Ga₃Nd₂Zn₂ (Cmcm) by linear response in r²SCAN → electron-phonon coupling parameter λel-ph 0.37
C₅Ti₄V (C2/m) by linear response in r²SCAN → electron-phonon coupling parameter λel-ph 0.40
C₂TiV (Pmmn) by linear response in PBEsol → electron-phonon coupling parameter λel-ph 0.62
Mg6Rh5Au (Cmmm) by linear response in PBEsol → electron-phonon coupling parameter λel-ph 0.15